Calculated properties

Task: estimate the HSE06 + spin-orbit coupling result for In0.5625Al0.0625Ga0.375As/GaAs0.4375Sb0.5625 on InP(001).
Answer: ΔEc (GaAs₀.₄₃₇₅Sb₀.₅₆₂₅ relative to In₀.₅₆₂₅Al₀.₀₆₂₅Ga₀.₃₇₅As) 0.472 eV, ΔEv (In₀.₅₆₂₅Al₀.₀₆₂₅Ga₀.₃₇₅As relative to GaAs₀.₄₃₇₅Sb₀.₅₆₂₅) -0.470 eV, computed bandgap of In₀.₅₆₂₅Al₀.₀₆₂₅Ga₀.₃₇₅As 0.691 eV and computed bandgap of GaAs₀.₄₃₇₅Sb₀.₅₆₂₅ 0.693 eV